Calculated properties

Formula; Symmetry; Functional; Result
Ti2VSi2Ge; Cmmm; PET-OMat-S (machine-learned potential); cell volume (Z = 2) 175.3 Å³
KLuCu2Sb2; P-3m1; r²SCAN+rVV10; "unit cell volume 147.1 Å³; number of formula units Z 1"
RuPdPt2Ge4; Pm, No. 6; SevenNet-0 (machine-learned potential); unit cell volume (Z = 1) 132.3 Å³
La3Mg3PtGe2; P-62m, No. 189; r2SCAN meta-GGA; unit cell volume (Z = 1) 219.5 Å³
Ca2NH; P-3m1, No. 164; r2SCAN meta-GGA; "cell volume V 64.84 Å³; number of atoms in the cell 4; volume per atom 16.21 Å³"
Ag3HgAsO4; P1, No. 1; HSE06+D3; volume of the conventional unit cell (Z = 1) 135.7 Å³
thortveitite (Sc2Si2O7); C2/m; r2SCAN meta-GGA; "unit cell volume (Z = 2) 254.5 Å³; volume per atom 11.57 Å³"
SrCa2I6; C2/m, No. 12; r²SCAN+rVV10; unit cell volume (18 atoms) 758.7 Å³